[r²SCAN] Li2PtF6 [Fm-3m]: conventional cell volume = 457.0 Å³, number of atoms in the cell = 36, volume per atom = 12.69 Å³
[LDA] L12 Cu3Au [Pm-3m]: conventional cell volume (Z = 1) = 49.50 Å³
[r²SCAN+U+rVV10] PbInCrCl6 [P312]: unit cell volume (9 atoms) = 261.8 Å³
[GFN1-xTB (tight binding)] R8 Ge: cell volume (hexagonal axes) = 538.2 Å³, number of atoms in the cell = 24
[HSE06] BaLaCuS3 [Cmcm]: cell volume V = 606.8 Å³, number of atoms in the cell = 24
[r²SCAN] Hf5Si3N [P63/mcm]: unit cell volume (Z = 2) = 291.1 Å³
[r²SCAN] Pd2CuAg [P4/mmm]: unit cell volume (Z = 1) = 58.52 Å³
[r²SCAN+rVV10] In4Ga3Se3 [P-3]: conventional cell volume (Z = 4) = 1015 Å³, volume per atom = 25.38 Å³
[PBEsol] bcc Ba: volume of the unit cell (2 atoms) = 116.3 Å³, volume per atom = 58.14 Å³
[AFQMC] cubic perovskite BaSiO3: volume of the conventional unit cell (5 atoms) = 54.18 Å³
[PBEsol] TaNbFe [Fmmm]: unit-cell volume (Z = 8) = 364.9 Å³
[HSEsol] CaCu2InS4 [I-42m]: cell volume V (16 atoms) = 309.1 Å³
[LAK] In2BP3 [I-4m2]: unit cell volume = 253.6 Å³, number of atoms in the cell = 12, volume per atom = 21.14 Å³
[PBEsol] Re3MoO12 [P4/mmm]: cell volume = 211.4 Å³, number of atoms in the cell = 16
[PBE+D3(BJ)] gray As: unit cell volume (hexagonal axes) = 125.3 Å³, number of atoms in the cell = 6, volume per atom = 20.88 Å³
[r²SCAN] MnSiON [Pca21]: cell volume = 179.2 Å³, number of formula units Z = 4
[HSE06] Na2TiN2 [I-42d]: volume of the unit cell = 276.6 Å³, number of formula units Z = 4
[PBE] Ho2NiGa10 [I4/mmm]: volume of the unit cell = 487.2 Å³, number of formula units Z = 2, volume per atom = 18.74 Å³
[r²SCAN] Ba6RhPdAu2 [R3]: cell volume V (hexagonal axes, 30 atoms) = 1231 Å³
[r²SCAN] Sr3Pt4Si4 [Immm]: unit cell volume (22 atoms) = 455.8 Å³
[PBEsol] SrTaNO2 [I4cm]: volume of the conventional unit cell (Z = 4) = 258.4 Å³, volume per atom = 12.92 Å³
[optB88-vdW] Hf2WTe2 [I4/mmm]: cell volume = 236.6 Å³, number of atoms in the cell = 10, volume per atom = 23.66 Å³
[AM05] BaMg3La2 [P4/mmm]: unit cell volume (6 atoms) = 196.7 Å³
[rev-vdW-DF2] HfSn3S4Se2Te2 [Cm]: volume of the unit cell (Z = 2) = 636.0 Å³
[r²SCAN+rVV10] AuNbSbTe4 [Cmc21]: unit-cell volume = 838.6 Å³, number of formula units Z = 4, volume per atom = 29.95 Å³
[AM05] CdTe: volume of the unit cell (8 atoms) = 277.3 Å³, volume per atom = 34.66 Å³
[PET-OMat-S (machine-learned potential)] WMoIn2As2 [C2/m]: cell volume V = 219.1 Å³, number of formula units Z = 2
[r²SCAN] ThAs2 [Pnma]: volume of the unit cell (12 atoms) = 291.2 Å³, volume per atom = 24.27 Å³
[r²SCAN] GaV3O9 [C2/c]: volume of the unit cell = 779.5 Å³, number of formula units Z = 4, volume per atom = 14.99 Å³
[SCAN+rVV10] Li2MgHgF6 [R3]: cell volume V (hexagonal axes) = 322.3 Å³, number of atoms in the cell = 30, volume per atom = 10.74 Å³
[rigid-ion Morse (force field)] Li2Al2SiGe3O12 [P1]: conventional cell volume = 212.4 Å³, number of atoms in the cell = 20, volume per atom = 10.62 Å³
[r²SCAN+U+rVV10] Nb2VO7 [P1]: unit cell volume = 394.5 Å³, number of atoms in the cell = 30, volume per atom = 13.15 Å³